1. orthorhombic OsB₂ [Pmmn]: B3LYP unit cell volume (Z = 2) 55.92 Å³
2. rhombohedral Ca₂PI [R3̄m]: PBE unit cell volume (hexagonal axes) 360.4 Å³, number of atoms in the cell 12, volume per atom 30.03 Å³
3. trigonal ordered InSe₀.₇₅S₀.₂₅ [P3m1]: PET-MAD-S 1.6+D3(BJ) (machine-learned potential) unit cell volume 227.3 Å³, number of atoms in the cell 8, volume per atom 28.42 Å³
4. tetragonal Sc₄AgIn₃ [P4/mmm]: r²SCAN unit cell volume 174.2 Å³, number of atoms in the cell 8
5. NiAuO2 [P63/mmc]: r²SCAN unit cell volume (Z = 2) 91.12 Å³
6. cubic KBa₃ [Fm3̄m]: PBEsol unit cell volume (Z = 4) 982.2 Å³
7. trigonal SrTlO₆Br [P312]: r²SCAN (remark: doubtful: two programs disagree under PBEsol) unit cell volume (Z = 1) 131.8 Å³
8. CdCu5O6 [Cm]: LDA unit cell volume 270.3 Å³, number of formula units Z 2
9. Hf3SnSi2Ge2O16 [Pmm2]: MACE-MPA-0 (machine-learned potential) unit cell volume 256.1 Å³, number of atoms in the cell 24
10. orthorhombic FeGe₂S₅ [C222₁]: r²SCAN unit cell volume (32 atoms) 707.8 Å³, volume per atom 22.12 Å³
11. Sn2O3 [R-3]: HSE06 unit cell volume (hexagonal axes) 564.9 Å³, number of formula units Z 6
12. tetragonal Cs₂AgBr [P4/mmm]: PBEsol unit cell volume (4 atoms) 158.3 Å³, volume per atom 39.58 Å³
13. trigonal H₂ZnO₂ [P3̄m1]: PBE+D4 unit cell volume (5 atoms) 40.64 Å³, volume per atom 8.128 Å³
14. face-centered cubic Zr: PBE unit cell volume 92.84 Å³, number of atoms in the cell 4
15. tetragonal CrNi₄ [I4/m]: r²SCAN unit cell volume 104.9 Å³, number of formula units Z 2
16. Mg3SnSTe2Se [Cm]: PBEsol unit cell volume 382.3 Å³, number of atoms in the cell 16
17. stannite Cu₂CdSnS₄ [I4̄2m]: AM05 unit cell volume 335.9 Å³, number of formula units Z 2
18. orthorhombic MoCoRh₅Pb [Pmmm]: PBEsol unit cell volume 113.9 Å³, number of formula units Z 1, volume per atom 14.24 Å³
19. tetragonal FePt [I4₁/amd]: r²SCAN unit cell volume 111.8 Å³, number of atoms in the cell 8
20. BiPt3Se5 [P31c]: PBEsol unit cell volume (18 atoms) 377.1 Å³
21. orthorhombic HfZrP [Pnnm]: r²SCAN unit cell volume 677.2 Å³, number of atoms in the cell 36
22. orthorhombic Li₂CuBr₃ [Imm2]: r²SCAN unit cell volume (Z = 2) 289.1 Å³
23. trigonal In₈P₃Sb₅ [P3m1]: PET-OMAD-S (machine-learned potential) unit cell volume 495.2 Å³, number of formula units Z 1, volume per atom 30.95 Å³
24. tetragonal Ca₄CI₄ [I4/mmm]: r2SCAN+D3(BJ) unit cell volume (Z = 2) 524.9 Å³
25. NaCuC2 [P4/mmm]: PBEsol unit cell volume 67.94 Å³, number of atoms in the cell 4, volume per atom 16.99 Å³
26. monoclinic CsAtBr₄ [C2/c]: r2SCAN+rVV10 unit cell volume 917.3 Å³, number of atoms in the cell 24
27. cubic W₃Hg [Pm3̄n]: HSE06 unit cell volume 131.3 Å³, number of atoms in the cell 8
28. trigonal Zr₄Al₂CO [P312]: PBEsol unit cell volume 392.2 Å³, number of formula units Z 3
29. cubic CaDyS₂ [Fd3̄m]: PBEsol unit cell volume (64 atoms) 1345 Å³
30. tetragonal NbWO₅ [P4/nmm]: r²SCAN unit cell volume (14 atoms) 198.2 Å³
31. monoclinic BeZnSe₂ [Cm]: MACE-MPA-0 (machine-learned potential) unit cell volume 165.2 Å³, number of atoms in the cell 8, volume per atom 20.65 Å³
32. tetragonal K₂NbO₃F [I4mm]: r2SCAN+rVV10 unit cell volume (Z = 2) 211.5 Å³, volume per atom 15.11 Å³